Calculations on lithium iodide (LiI) [#225] with PBE0 yield a polycrystalline shear modulus G of 13.1 GPa, a polycrystalline Young's modulus E of 32.4 GPa, a Poisson coefficient ν in the isotropic approximation of 0.234, an elastic stiffness coefficient c$_{11}$ of 34.4 GPa, an elastic stiffness coefficient c$_{12}$ of 13.3 GPa and an elastic stiffness coefficient c$_{13}$ of 13.3 GPa. Measurements on LiI (Fm-3m) find a shear modulus of 10.89 GPa (rock salt, single crystal, 295 K, Hill average of single-crystal constants, ultrasonic pulse), a Young's modulus of 27.45 GPa (NaCl structure, polycrystal, 298 K, Voigt-Reuss-Hill average of single-crystal constants, from single-crystal elastic constants), a Poisson's ratio of 0.262 (NaCl structure, polycrystal, 298 K, Voigt-Reuss-Hill average of single-crystal constants, from single-crystal elastic constants), a C11 of 29.07 GPa (NaCl structure, single crystal, 298 K, adiabatic, ultrasonic) and a C12 of 14 GPa (single crystal, 298 K).

With r2SCAN + spin-orbit coupling, we obtain for intermetallic Co$_2$ZrIn [#225] a m$_L$(Co) with spins along the c direction of 0.053 μB and a Co orbital magnetic moment (spin quantization axis along a) of 0.058 μB.

Calculations on intermetallic Zr$_8$Pt$_2$AgAu [#139] (-2.4% biaxial strain in the (100) plane, other dimensions held) with r2SCAN+SOC yield a density of electronic states g(E) within roughly 0.4 eV on either side of the Fermi level of 0.571 states/eV per atom.

With r2SCAN+rVV10, we obtain for Tc$_2$O$_3$Cl$_4$ [#12] a mean atoms-in-molecules (AIM) basin volume for Tc of 10.7 Å^3, a mean atoms-in-molecules (AIM) basin volume for O of 13.3 Å^3 and a mean atoms-in-molecules (AIM) basin volume for Cl of 29.5 Å^3.

With r2SCAN+U+rVV10, we obtain for Ba8MgCdSc2Ru2Mo2O24 [Pmm2] a ρ of 6.44 g/cc and an E$_{compound}$ − E$_{competing}$ phases of 6 meV atom⁻¹.

Calculations on CeVO$_4$F [#12] with r²SCAN yield an E_above_hull of 0.0 meV atom⁻¹, a cohesion energy of 6.16 eV atom⁻¹ and a ρ of 4.19 g/cc.

Calculations on Cu2CdGeTe2S2 [C2] (at 300 K) with r²SCAN yield a κ$_L$ along a in a single 100 nm grain of 1.7 W/m-K, a phonon thermal conductivity in the b direction inside one 100 nm grain of 1.9 W/m-K and a grain-interior phonon thermal conductivity parallel to c at 100 nm grain size of 1.9 W/m-K.

Calculations on mobile holes (h⁺) in TiGeTe$_6$ [#12] with HSE06 + spin-orbit coupling yield a thermopower at 900 K for a doping level of 1e+18 cm⁻³ of 27 μV K⁻¹, a thermopower at 900 K for a doping level of 1e+19 cm⁻³ of 204 μV K⁻¹, a thermopower at 900 K for a doping level of 1e+20 cm⁻³ of 220 μV K⁻¹ and a thermopower at 900 K for a doping level of 1e+21 cm⁻³ of 44 μV K⁻¹.

Calculations on Ag$_2$NpO$_2$(PO$_4$)$_2$ [#12] with r²SCAN yield a conduction-band effective mass of 8.10 mₑ.

Calculations on intermetallic Co$_3$Ag$_2$Ru$_3$ [#156] (on the lattice of Co3Ag2Cu3) with r²SCAN yield a min. optical phonon freq. at Γ (imag. as negative) of 42.41 cm^-1.

Calculations on InGa3Al2As6 [Cm] with PET-OMAD-S (machine-learned potential) yield a min. optical phonon freq. at Γ (imag. as negative) of 39.12 cm^-1.

Calculations on the mercury cadmium oxide HgCdO$_2$ [#166] with r2SCAN + spin-orbit coupling yield a spin splitting ΔE$_{VB}$ of 0.00 meV, a valence-band spin-splitting strength α$_v$ of 0.00 eV Å, a spin-orbit-induced spin splitting in the conduction band of 0.00 meV and a SOC-induced spin-splitting parameter α (conduction band) of 0.00 eV Å.

Calculations on the potassium zinc manganese telluride K$_2$Zn$_2$MnTe$_4$ [#12] with r2SCAN+rVV10 yield a ⟨q$_{Bader}$⟩(K) of 0.80 e, a ⟨q$_{Bader}$⟩(Zn) of 0.58 e, a ⟨q$_{Bader}$⟩(Mn) of 1.04 e and a ⟨q$_{Bader}$⟩(Te) of -0.95 e.

Calculations on NaAl11O17 [P63/mmc] with r2SCAN+rVV10 yield a cell length a of 5.587 angstrom and a lattice parameter c of 22.535 angstrom. Experiment gives it a = 5.593, c = 22.61 Å (β-Al2O3, typical cell, varies with Na2O content).

With r2SCAN+U, we obtain for the copper cadmium oxide Cu$_3$CdO$_4$ [#223] a ΔE$_f$ of -0.88 eV atom⁻¹.

Calculations on Zn$_4$SSe$_2$Te [#156] with PET-OMat-S (machine-learned potential) yield a min. optical phonon freq. at Γ (imag. as negative) of 33.46 cm^-1, an average lattice thermal conductivity at room temperature of 7.327 W/m-K, a basal-plane (⊥ c) lattice thermal conductivity at room temperature of 8.077 W/m-K, a lattice thermal conductivity κ$_L$ along c at room temperature of 5.829 W/m-K and a directionally averaged lattice thermal conductivity at room temperature without isotope scattering of 7.576 W/m-K.

With r2SCAN with HSE06 band edges, we obtain for fluorine substituting for oxygen in γ-lithium metaborate (remark: further charges may be stable) a zero-phonon line for hole capture in charge state -1 of 6.60 eV, an E$_{rel}$ (h⁺ capture at q = -1) of 3.30 eV, a mean phonon energy ħω for hole capture at q = -1 of 96 meV, a classical NMP hole-capture barrier (initial charge state -1) of 0.83 eV, a luminescence peak if a centre of charge -1 captures a hole radiatively of 3.30 eV and an emission FWHM at room temperature for hole capture in charge state -1 of 1.36 eV.

Calculations on the magnesium scandium tantalum nitride Mg$_2$ScTa$_3$N$_6$ [#12] with r²SCAN yield a CIE 1976 lightness of 73, a redness (a*) of 5, a CIE b* of 29 and a CIELAB chroma C* of 29.

Calculations on lead diselenide (PbSe$_2$) [#140] with r2SCAN+rVV10 yield a bulk modulus B of 54 GPa.

With r²SCAN, we obtain for CdS2O7 [P21/c] an EFG V$_{zz}$ (Cd) of 1.24 ×10²¹ V/m² and an electric field gradient asymmetry η at the cadmium nucleus of 0.93.

With r²SCAN, we obtain for Sr$_2$TmSbO$_6$ [#14] (at 300 K) a median mean free path (MFP) of heat-conducting phonons of 31 nm, a median speed of heat-carrying phonons of 2.9 km s⁻¹ and a median heat-carrier lifetime of 10 ps.

Calculations on rhombohedral Ag2 Cl6 Ir1 Na1 [No. 148] with r²SCAN yield a basal-plane hole effective mass of 2.6 mₑ and a hole eff. mass (c direction) of 3.9 mₑ.

Calculations on monoclinic Nd2 Se6 Sm1 Tl3 [No. 12] with r2SCAN+rVV10 (remark: 4f levels left out) yield an E_above_hull of 0.0 meV atom⁻¹, a ρ of 7.01 g/cc and a formation enthalpy with spin-orbit coupling of -1.555 eV atom⁻¹.

With r²SCAN, we obtain for intermetallic Mn$_2$NiRh$_9$ [#123] a Mn 3d partial density of states at the Fermi level per eV per Mn atom of 0.54, a Ni 3d partial density of states at the Fermi level per eV per Ni atom of 0.90 and a Rh 4d partial density of states at the Fermi level per eV per Rh atom of 1.12.